DFT results

Crystal  Space group  Case  Theory  Remark  Result
tetragonal Lu2AgCuTe4  P-4  -  r2SCAN with spin-orbit coupling  -  spin splitting at the valence edge in r2SCAN 1 meV; Rashba coefficient of the valence edge in r2SCAN 0.10 eV Å; spin splitting at the conduction edge in r2SCAN 0.000 meV; valley splitting of the valence edge in r2SCAN 0.000 meV
rhombohedral Mn4As2Te  R3m  -  r2SCAN+rVV10  -  density 5.57 g/cm³; cohesive energy 3.62 eV/atom
monoclinic Sn4S5Se3  Cm  -3% (001) biaxial strain  PBEsol  doubtful  hole mass (harmonic mean over directions) 0.640 m_e
4H-stannic sulfide  P63mc  isolated sheet, 4 ML  SevenNet-0+D3(BJ) (machine-learned potential)  -  cleavage energy 0.30 J/m²
orthorhombic PdB  Pnma  -  PET-OMAD-S (machine-learned potential)  -  volume 10.2 Å³ per atom
orthorhombic CoRh  Pmma  -  PBEsol  -  formation energy 0.05 eV per atom
monoclinic CuMnGa2O5  C2/m  -  r2SCAN+U  -  density 5.83 g/cm³; energy above competing phases 86 meV/atom
orthorhombic CsBaBi  Pnma  -  PBE  -  density 5.13 g/cm³; energy above competing phases -39 meV/atom; cohesive energy 2.44 eV/atom